DFT-r2SCAN gives tetragonal Ag4SnZn2 (I4/mmm) an average QTAIM charge of Ag of -0.19 e, an average QTAIM charge of Zn of 0.21 e and an average QTAIM charge of Sn of 0.35 e.
DFT-r2SCAN gives Lu2Ti2O7 (P21) an average QTAIM charge of Lu of 2.24 e, an average QTAIM charge of Ti of 2.32 e and an average QTAIM charge of O of -1.30 e.
DFT-r2SCAN gives Ti2InC (R-3m) an average QTAIM charge of Ti of 1.48 e, an average QTAIM charge of In of -0.84 e and an average QTAIM charge of C of -2.13 e.
DFT-r2SCAN gives RbTiNbO5 (Pnma) an average QTAIM charge of Rb of 0.88 e, an average QTAIM charge of Ti of 2.32 e, an average QTAIM charge of Nb of 2.83 e and an average QTAIM charge of O of -1.21 e.
DFT-r2SCAN predicts that PuPtIn (P-62m) has an average QTAIM charge of Pu of 1.37 e, an average QTAIM charge of Pt of -1.57 e and an average QTAIM charge of In of 0.20 e.
DFT-r2SCAN predicts that orthorhombic Ca3Ge5 (Cmcm) has an average QTAIM charge of Ca of 1.36 e and an average QTAIM charge of Ge of -0.82 e.
DFT-r2SCAN gives hexagonal N2SSc4Sn (P-6m2) an average QTAIM charge of Sc of 1.66 e, an average QTAIM charge of Sn of -1.15 e, an average QTAIM charge of N of -2.02 e and an average QTAIM charge of S of -1.43 e.
DFT-r2SCAN predicts that tetragonal P3Pt7Sr2Ta (I-4m2) has an average QTAIM charge of Sr of 1.42 e, an average QTAIM charge of Ta of 1.87 e, an average QTAIM charge of Pt of -0.57 e and an average QTAIM charge of P of -0.24 e.
DFT-r2SCAN gives Nb2MnRh3 (Cmmm) an average QTAIM charge of Nb of 1.19 e, an average QTAIM charge of Mn of 0.54 e and an average QTAIM charge of Rh of -0.98 e.
r2SCAN+rVV10 gives monoclinic As3LaS6 (P21/m) an average QTAIM charge of La of 1.86 e, an average QTAIM charge of As of 0.93 e and an average QTAIM charge of S of -0.77 e.
DFT-r2SCAN predicts that Ir3Te2Se6 (R-3) has an average QTAIM charge of Ir of 0.00 e, an average QTAIM charge of Te of 0.36 e and an average QTAIM charge of Se of -0.12 e.
DFT-r2SCAN gives tetragonal AlHf4Ru5 (P4/mmm) an average QTAIM charge of Hf of 1.58 e, an average QTAIM charge of Ru of -1.61 e and an average QTAIM charge of Al of 1.69 e.
r2SCAN+U+rVV10 gives monoclinic Cl6CsFe2 (C2) an average QTAIM charge of Cs of 0.90 e, an average QTAIM charge of Fe of 1.45 e and an average QTAIM charge of Cl of -0.63 e.
r2SCAN+rVV10 gives SnIrTe4 (C2/m) an average QTAIM charge of Sn of 0.73 e, an average QTAIM charge of Ir of -0.33 e and an average QTAIM charge of Te of -0.10 e.
r2SCAN+rVV10 predicts that orthorhombic Br2ILi2Na (Cmc21) has an average QTAIM charge of Na of 0.87 e, an average QTAIM charge of Li of 0.90 e, an average QTAIM charge of I of -0.87 e and an average QTAIM charge of Br of -0.90 e.
DFT-r2SCAN gives Ba8RhPtAu2 (P2/m) an average QTAIM charge of Ba of 0.91 e, an average QTAIM charge of Rh of -2.01 e, an average QTAIM charge of Pt of -1.91 e and an average QTAIM charge of Au of -1.69 e.
DFT-r2SCAN gives monoclinic Co2LiN3Sr2 (C2/c) an average QTAIM charge of Li of 0.85 e, an average QTAIM charge of Sr of 1.45 e, an average QTAIM charge of Co of 0.50 e and an average QTAIM charge of N of -1.58 e.
r2SCAN+rVV10 gives MgAl2Se2S2 (R-3m) an average QTAIM charge of Mg of 1.71 e, an average QTAIM charge of Al of 2.26 e, an average QTAIM charge of Se of -1.50 e and an average QTAIM charge of S of -1.61 e.
DFT-r2SCAN gives monoclinic Pd2Sc3Zn4 (C2/m) an average QTAIM charge of Sc of 1.53 e, an average QTAIM charge of Pd of -1.07 e and an average QTAIM charge of Zn of -0.61 e.
DFT-r2SCAN gives tetragonal Ba2Mg3ScSn4 (P-4m2) an average QTAIM charge of Ba of 1.24 e, an average QTAIM charge of Sc of 1.43 e, an average QTAIM charge of Mg of 1.43 e and an average QTAIM charge of Sn of -2.05 e.
r2SCAN+U gives monoclinic FeO9Sb2Sr3 (C2/m) an average QTAIM charge of Sr of 1.64 e, an average QTAIM charge of Fe of 1.53 e, an average QTAIM charge of Sb of 3.06 e and an average QTAIM charge of O of -1.40 e.
DFT-r2SCAN gives monoclinic AgPtSr (P21/c) an average QTAIM charge of Sr of 1.38 e, an average QTAIM charge of Pt of -1.09 e and an average QTAIM charge of Ag of -0.29 e.
DFT-r2SCAN gives monoclinic Ga2In5Y4 (P2/m) an average QTAIM charge of Y of 1.51 e, an average QTAIM charge of In of -0.75 e and an average QTAIM charge of Ga of -1.14 e.
DFT-r2SCAN gives triclinic Au8Ga2Sc (P-1) an average QTAIM charge of Sc of 1.72 e, an average QTAIM charge of Au of -0.38 e and an average QTAIM charge of Ga of 0.68 e.